Simulation summary

monoclinic Na3TlBi2Se6 (C2/m, #12); r²SCAN+rVV10; calculated least direct gap with spin-orbit coupling 1.13 eV